Computed values

Task: estimate the PET-OMat-S (machine-learned potential) result for 8H-silicon carbide (started as P63mc (form 1)).
Answer: energy difference ΔE with respect to the zincblende phase 2.24 meV/atom

Q: What does WC give for boron phosphide in Fm-3m (remark: doubtful: it includes the strain energy of another functional's geometry)?
A: The energy difference ΔE with respect to the zincblende phase is 1019 meV/atom.

Q: What does Stillinger-Weber (force field) give for wurtzite mercury sulfide?
A: The energy difference ΔE with respect to the zincblende phase is 0.00 meV/atom.